First-principles data

formula & space group & functional & calculated electronic band gap [eV] \\
\hline
C$_{6}$H$_{9}$ClN$_{4}$O$_{5}$ & P-1 & HSE06 hybrid DFT & 4.42 \\
hafnium thallium nitride Hf₂TlN & P6₃/mmc & MS1 & 0.00 \\